Li3NiO2 (P42/mnm) | rSCAN | largest on-site spin moment: 0.866 μ_B
Ba4HfAs4 (P42/nmc), at 600 K | r²SCAN+rVV10 | median phonon MFP for thermal transport: 16 nm | median heat-carrier speed: 1.6 km s⁻¹ | median relaxation time of heat-carrying phonons: 7.9 ps
C6H4Br2O2S (No. 9) | r²SCAN+rVV10 | E_above_hull: 357 meV per atom | energy of cohesion: 4.60 eV atom⁻¹ | mass density: 2.50 g/cc
Y4C2SbS (P-6m2) | r²SCAN | density of states at the Fermi level: 0.15 per eV per atom